According to rSCAN, HfO2 (P42/nmc) has a unit-cell volume of 65.34 Å³, a number of atoms in the cell of 6 and a volume per atom of 10.89 Å³.